1. C2F4 (TFE) in P2_1/c, no. 14: r²SCAN+rVV10 electron effective mass 1.60 m₀
2. CsCuZrSeS2 in Cmcm, no. 63: r²SCAN+rVV10 electron effective mass 0.87 m₀
3. BeS (beryllium sulphide) in P6_3mc, no. 186: r2SCAN electron effective mass 0.54 m₀
4. SnPt2S4Se2 in P3m1, no. 156: MVS electron effective mass 0.51 m₀
5. SrAl2Sb2O7 in R32: r2SCAN electron effective mass 0.88 m₀
6. In3Al5PAs7 in Pm, no. 6: r2SCAN electron effective mass 0.13 m₀
7. C4H16N2O10 in P-1, no. 2: r²SCAN+rVV10 electron effective mass 3.30 m₀
8. C2H4As4 in Cc: r²SCAN+D3(BJ) electron effective mass 0.67 m₀
9. NaTeO2Cl in P21/m: r2SCAN electron effective mass 0.69 m₀
10. BaIrF6 in R-3m: r2SCAN electron effective mass 39.00 m₀
11. KSrBr3 in R-3, no. 148: r²SCAN+rVV10 electron effective mass 0.39 m₀
12. Zr4IrRh3As4 in P-43m, no. 215: r2SCAN electron effective mass 0.67 m₀